Computed values

formula; symmetry; theory; result
Re₂Pt₂Se₅Te₃; #156; rVV10; "volume of the unit cell 284.6 Å³; number of formula units Z 1"
Zr₃NbGa₂C₂; #187; MACE-MPA-0 (machine-learned potential); "unit cell volume 262.9 Å³; number of atoms in the cell 16"
NbPtAu; Cmcm; r2SCAN meta-GGA; unit-cell volume (Z = 4) 200.5 Å³
TiO2; C2/m; r2SCAN meta-GGA; unit cell volume (108 atoms) 1414 Å³
SnSi₃; #160; DFT-LDA; "conventional cell volume (hexagonal axes) 271.1 Å³; number of formula units Z 3"
Ga2TeSe; C2/m; r²SCAN+D3(BJ); "cell volume V 886.0 Å³; number of formula units Z 8"
LiAgGa₂Se₄; #82; r²SCAN+D3(BJ); "unit-cell volume 378.2 Å³; number of atoms in the cell 16"
ordered PbS₀.₂Te₀.₄Se₀.₄; #44; HSE06 hybrid DFT; unit cell volume (20 atoms) 617.9 Å³